Computed values

Within r2SCAN + SOC, holes in InAlP2 (P-4m2) is found to have a maximum PF/τ at room temperature of 11 ×10¹⁰ W/(m K² s), a maximum PF/τ at 600 K of 40 ×10¹⁰ W/(m K² s) and a maximum PF/τ at 900 K of 78 ×10¹⁰ W/(m K² s).